ZrInAl in I41/amd / PBEsol / conventional cell volume (24 atoms): 467.5 Å³
PbB2C2 in I4/mcm / SevenNet-0 (machine-learned potential) / volume of the unit cell (20 atoms): 253.8 Å³